| crystal | functional | interface energy [J/m²] |
|---|---|---|
| AlGaAs₂(110) contacted by TiB₂ | DFT (r2SCAN) | 2.11 |